Calculated properties

Calculations on AlB2N2P (Amm2) with r2SCAN+rVV10 yield a volume of the conventional unit cell (Z = 4) of 309.2 Å³ and a volume per atom of 12.88 Å³.
With DFT (PBE), we obtain for orthorhombic Ta$_{3}$Mn$_{2}$Co$_{5}$B$_{5}$ (Pmmn, #59) a volume of the conventional unit cell of 306.0 Å³ and a number of formula units Z of 2.